Calculated properties

r2SCAN+rVV10 predicts that InOCl [No. 59] has an energy above hull of 0.0 meV/atom, a cohesive energy of 3.98 eV/atom and a density of 4.75 g/cm³. Measurements on it find a density of 4.64 g/cm³.
r2SCAN+rVV10 predicts that AgHgI3 [No. 12] has an energy above hull of 28 meV/atom, a cohesive energy of 1.93 eV/atom, a density of 6.23 g/cm³ and a formation energy with spin-orbit coupling of -0.273 eV/atom.
r2SCAN+rVV10 gives C32H26N2O12 [No. 2] an energy above hull of 208 meV/atom, a cohesive energy of 5.23 eV/atom and a density of 1.61 g/cm³.
r2SCAN+rVV10 predicts that C13H9BrN2O2 [P21] has an energy above hull of 339 meV/atom, a cohesive energy of 5.17 eV/atom and a density of 1.86 g/cm³.